DFT results

Compound, Symmetry, Theory, Remark, Result
SnHfO3, Pm-3m, PBEsol, doubtful, unit cell volume (Z = 1) 68.63 Å³
Ca8Ag2Ga, "C2/m, monoclinic", r2SCAN, -, unit cell volume (22 atoms) 703.8 Å³
Sr2Ag2Se3, "C2/m, monoclinic", HSE06, -, unit cell volume 728.3 Å³; number of formula units Z 4; volume per atom 26.01 Å³
Si3As4, I-42m, r2SCAN+rVV10, -, unit cell volume (14 atoms) 301.7 Å³
NiPd, "P-3m1, trigonal", EAM (force field), -, unit cell volume (6 atoms) 78.92 Å³
MoRu5, "Cmmm, orthorhombic", PBEsol, -, unit cell volume 164.3 Å³; number of formula units Z 2
HfV3N4, I4/mmm, MACE-MPA-0 (machine-learned potential), -, unit cell volume 152.7 Å³; number of formula units Z 2; volume per atom 9.546 Å³
Pb2MoO5, "C2/m, monoclinic", PBEsol, -, unit cell volume (Z = 4) 548.4 Å³
MnPd3Ni12, P4/mmm, r2SCAN, -, unit cell volume (16 atoms) 185.8 Å³
Zr3CoAl3Sn2, "P-62m, hexagonal", PBEsol, -, unit cell volume (Z = 1) 166.7 Å³
InSi2VO8, "I-4m2, tetragonal", PET-MAD-S 1.6 (machine-learned potential), -, unit cell volume (24 atoms) 243.3 Å³
AgScSe2, "P4_2/m, tetragonal", HSE06, -, unit cell volume (Z = 2) 268.5 Å³